Within r2SCAN, NaHgTe (space group No. 12) is found to have a lattice constant b of 5.765 Å, a length of lattice vector c of 8.735 Å, a density of 5.787 g/cm3, an average nearest-neighbor distance of 2.804 Å and an avg. NN distance (Te) of 2.695 Å.